DFT results

DFT (r2SCAN) run on Ru4Al3Ge (space group Pmmm) finished: interband ε2 averaged over 800–2500 nm = 4.8
r2SCAN+rVV10 run on Rb2SeBr2Cl4 (space group I4/mmm) finished: energy above the convex hull = 4 meV atom⁻¹, E_coh per atom = 2.68 eV atom⁻¹, density = 3.54 g/cc
DFT (r2SCAN) run on Hf₃V₂Al₆ (space group Pmmn, No. 59) finished: principal component of the electric field gradient at the vanadium site = 5.19 ×10²¹ V/m², quadrupole asymmetry parameter for vanadium = 0.72, abs(CQ) for V = 6.52 MHz, highest V NQR frequency = 1.32 MHz
r2SCAN+rVV10 run on CsErNb₆Br₁₈ (space group P3̄1c, No. 163) finished: ⟨V_Bader⟩(Cs) = 41.6 Å^3, ⟨V_Bader⟩(Er) = 15.5 Å^3, ⟨V_Bader⟩(Nb) = 14.7 Å^3, ⟨V_Bader⟩(Br) = 32.4 Å^3
a dielectric-dependent hybrid + SOC run on SrZrO₃/BiYO₃, pseudomorphic on BiYO₃(001) finished: ΔEv (SrZrO₃ relative to BiYO₃) = -1.214 eV, calculated band gap of SrZrO₃ = 5.727 eV, calculated band gap of BiYO₃ = 3.640 eV
DFT (r2SCAN) run on CaBeZr₂N₄ (space group Cmcm, No. 63) finished: splitting of the top two valence bands = 0.00 eV
optPBE-vdW run on Mg₄Pd₃Zn (space group R3̄m, No. 166) finished: average volume per atom = 16.6 Å^3/atom
r2SCAN+U+rVV10 shifted to the HSE06 gap run on CoSb2O3Br2 (space group P-1) finished: n (λ = 589 nm, E at 32° to c) = 2.14, index of refraction at 589 nm along a principal axis tilted 23° from b = 2.26, n(589 nm) at 30° from the a axis = 2.43
DFT (r2SCAN) run on Ba₂Zr₇O₁₆ (space group R3̄, No. 148) finished: Fröhlich polaron constant α of conduction electrons = 4.11, electron-polaron binding energy Eb = 342 meV, Fröhlich α (holes) = 4.33, hole-polaron binding energy Eb = 361 meV, m_pol (holes) = 12 m_0, effective longitudinal optical phonon frequency = 78 meV
r2SCAN shifted to the HSE06 gap run on Sr3(SeO3)2I2 (space group C2) finished: long-wavelength index of refraction = 1.87, high-frequency dielectric constant = 3.49, n(589 nm) = 1.91, optical anisotropy Δn in the long-wavelength limit = 0.083, double refraction for 589 nm light = 0.088, Abbe number Vd = 32
DFT (r2SCAN) run on SrEuH₂Br₂ (space group P4mm, No. 99) finished: saturation magnetization = 0.64 T
DFT (r2SCAN) run on KCuF₄ (space group P2₁/c, No. 14) finished: principal component of the electric field gradient at the potassium site = -1.51 ×10²¹ V/m², quadrupole asymmetry parameter for potassium = 0.93, abs(CQ) for K = 2.20 MHz, highest K NQR frequency = 1.25 MHz